First-principles data

* Li₃AsO₄ (space group Pmn2₁): PBEsol static εr 6
* Ga₂AlP₂As (space group I-4m2): PBEsol static εr 13
* La₃O₂NSe (space group R3m): r2SCAN static εr 24
* ordered Sc₀.₅In₀.₅N (space group P-3m1): PBE (remark: doubtful) static εr 48